DFT results

damiaoite (PtIn2)
functional: DFT (PBEsol)
volume of the conventional unit cell: 258.9 Å³
number of formula units Z: 4

Ag2HfZn3 in P4/mmm
functional: MS1
volume of the conventional unit cell: 96.18 Å³
number of atoms in the cell: 6

Rb2HgCdBr6 in C2/m
functional: r2SCAN+rVV10
volume of the conventional unit cell: 650.0 Å³
number of formula units Z: 2

Ag2AlF5 in Immm
functional: r2SCAN+D3(BJ)-ATM
volume of the conventional unit cell: 204.4 Å³
number of formula units Z: 2

ordered Sc0.8Ga0.2N in I4/m
functional: DFT (PBEsol)
volume of the conventional unit cell (20 atoms): 217.2 Å³

La3Pd3Ge in Imm2
functional: r2SCAN meta-GGA
volume of the conventional unit cell (14 atoms): 347.3 Å³

SrCeO3 (strontium cerate) in P3m1
functional: DFT (PBE)
volume of the conventional unit cell (5 atoms): 78.56 Å³
volume per atom: 15.71 Å³

Ag2CdSnBr6 in R3
functional: r2SCAN meta-GGA
volume of the conventional unit cell (hexagonal axes): 884.1 Å³
number of formula units Z: 3

Mo3W5Cr in Imm2
functional: r2SCAN meta-GGA
volume of the conventional unit cell: 276.4 Å³
number of formula units Z: 2
volume per atom: 15.35 Å³

Ru5Ir in P-62m
functional: DFT (PBEsol)
volume of the conventional unit cell: 80.59 Å³
number of formula units Z: 1

rhombohedral bismuth telluride in R-3m
functional: AM05
remark: it relaxed far from the starting structure
volume of the conventional unit cell (hexagonal axes): 756.5 Å³
number of formula units Z: 3

Ba4In in I4/m
functional: r2SCAN+SOC
volume of the conventional unit cell (Z = 2): 545.0 Å³

Na2MgZrTe4 in P2/m
functional: DFT-LDA
volume of the conventional unit cell: 218.1 Å³
number of formula units Z: 1

Rh2NbIn in Fm-3m
functional: r2SCAN meta-GGA
volume of the conventional unit cell: 260.2 Å³
number of atoms in the cell: 16
volume per atom: 16.26 Å³

VMn2 in I4/mmm
functional: PET-OMat-S (machine-learned potential)
volume of the conventional unit cell: 69.32 Å³
number of atoms in the cell: 6

BaIrRh in Imma
functional: DFT (PBEsol)
volume of the conventional unit cell: 235.2 Å³
number of atoms in the cell: 12
volume per atom: 19.60 Å³

YScAl4N6 in Cm
functional: PET-OMAD-S (machine-learned potential)
volume of the conventional unit cell (24 atoms): 286.6 Å³

NaGeAsO5 in P1
functional: r2SCAN meta-GGA
volume of the conventional unit cell (16 atoms): 176.2 Å³
volume per atom: 11.01 Å³

ideal β-cristobalite germanium dioxide
functional: r2SCAN meta-GGA
volume of the conventional unit cell (24 atoms): 496.3 Å³

Na11Ni5O16 in Cm
functional: r2SCAN+U
volume of the conventional unit cell (64 atoms): 654.7 Å³

Mn2Te2S in R-3m
functional: r2SCAN+rVV10
volume of the conventional unit cell (hexagonal axes, 15 atoms): 347.9 Å³

Ag3Si in Pmm2
functional: HISS
volume of the conventional unit cell (Z = 1): 67.75 Å³

BaMn2As2 in I4/mmm
functional: DFT (PBEsol)
volume of the conventional unit cell (Z = 2): 209.4 Å³
volume per atom: 20.94 Å³

TmFeO3 (thulium orthoferrite) in Pnma
functional: r2SCAN+U
volume of the conventional unit cell: 219.2 Å³
number of formula units Z: 4
volume per atom: 10.96 Å³

Cu2P2SeS in P21/m
functional: r2SCAN meta-GGA
volume of the conventional unit cell: 219.6 Å³
number of atoms in the cell: 12

Li2MnN2 in P-3m1
functional: r2SCAN meta-GGA
volume of the conventional unit cell (Z = 1): 41.15 Å³

Pb2ZnS3 in Immm
functional: PET-OMat-S (machine-learned potential)
volume of the conventional unit cell: 282.7 Å³
number of formula units Z: 2
volume per atom: 23.56 Å³

NaMoSi2O6 in C2/c
functional: r2SCAN meta-GGA
volume of the conventional unit cell (Z = 4): 442.8 Å³

ScB2C2 in P4/mbm
functional: r2SCAN meta-GGA
volume of the conventional unit cell (10 atoms): 91.08 Å³

Cu7Ag in Fm-3m
functional: r2SCAN meta-GGA
volume of the conventional unit cell: 391.4 Å³
number of atoms in the cell: 32

TaNbN in P4/nmm
functional: DFT (PBE)
volume of the conventional unit cell: 79.98 Å³
number of formula units Z: 2

TiNbMoAl5 in P4/mmm
functional: r2SCAN meta-GGA
volume of the conventional unit cell (Z = 1): 126.0 Å³